DFT results

According to r2SCAN+rVV10, Zr₂N₂Te in P6₃/mmc, No. 194 has a conventional cell volume (10 atoms) of 166.0 Å³ and a volume per atom of 16.60 Å³.
According to r2SCAN+rVV10, Ag₂KSbS₄ in I222, No. 23 has a conventional cell volume of 394.2 Å³ and a number of atoms in the cell of 16.
At the r2SCAN+rVV10 level, Mg₃PoSe₂ in Cc, No. 9 shows a volume of the conventional unit cell (24 atoms) of 697.9 Å³.
According to r2SCAN, Ga₃₇Zn₁₇V₉Ti₉ in Immm, No. 71 has a cell volume of 2118 Å³ and a number of atoms in the cell of 144.
According to PBEsol, Sr₃SiSe in P3m1, No. 156 has a unit cell volume of 165.5 Å³ and a number of atoms in the cell of 5.
According to PBE, PbPt in P6₃/mmc, No. 194 has a unit-cell volume (4 atoms) of 92.92 Å³.
According to rev-vdW-DF2, Ge₂Al₂Se₅ in P3̄m1, No. 164 has a volume of the conventional unit cell (9 atoms) of 198.3 Å³.
At the MACE-MPA-0 (machine-learned potential) level, BiIrLiAsO₆ in R3, No. 146 shows a unit cell volume (hexagonal axes, 30 atoms) of 380.4 Å³.
According to HSE06, α-lithium gallium oxide has a unit cell volume (hexagonal axes, Z = 3) of 105.5 Å³ and a volume per atom of 8.790 Å³.
At the MACE-MPA-0 (machine-learned potential) level, In₂Fe₆N in Fm3̄m, No. 225 shows a unit cell volume of 450.0 Å³, a number of atoms in the cell of 36 and a volume per atom of 12.50 Å³.
At the r2SCAN+rVV10 level, Co₂MgCaSi₂ in P4/nmm, No. 129 shows a unit cell volume (12 atoms) of 200.2 Å³.
At the r2SCAN level, SrCaSnO4 in P21 shows a unit cell volume of 200.3 Å³ and a number of atoms in the cell of 14.
At the r2SCAN level, Ba₃NF₃ in Pm3̄m, No. 221 shows a unit cell volume of 167.6 Å³, a number of formula units Z of 1 and a volume per atom of 23.94 Å³.
According to EAM (force field), NiCoZr₂ in P2₁/m, No. 11 (remark: doubtful: it relaxed to a cell whose proportions differ from the given one's by over 8%) has a unit cell volume of 128.1 Å³ and a number of formula units Z of 2.
At the LDA level, CsGeI3 in Pnma shows a unit cell volume of 756.7 Å³ and a number of atoms in the cell of 20.
According to PBEsol, Zn₄CdTe₅ in R3m, No. 160 has a cell volume (hexagonal axes) of 873.0 Å³, a number of formula units Z of 3 and a volume per atom of 29.10 Å³.